At the r2SCAN level, Al3Sr2 [Fdd2] shows a net magnetic moment of 0.00 μB per formula unit.
According to r2SCAN, Sn2Ga2Zr4Cs [Cmmm] has a net magnetic moment of 0.00 μB per formula unit.